Q: What does r2SCAN give for Cs3IO5 [Cmcm]?
A: The Fröhlich α (electrons) is 4.32, the binding energy of the electron polaron is 121 meV, the polaron effective mass m*_p (electron) is 1.8 m_0, the hole polaron coupling constant (Froehlich alpha) is 23.4 and the average LO phonon energy is 26 meV.

Q: What does r2SCAN+rVV10 give for alpha-beryllium dichloride?
A: The formation enthalpy is -1.69 eV per atom.
Experimentally, it has a formation enthalpy of -494 kJ/mol (SiS2 type).